| formula | space group | case | functional | maximum first-shell In–neighbour separation r_max [Å] | out-of-plane strain normal to (100) [%] |
|---|---|---|---|---|---|
| ordered In0.5Ga0.5As0.25P0.5Sb0.25 | P2 | (100)-plane biaxial strain: -1% | r²SCAN | 2.722 | 0.970 |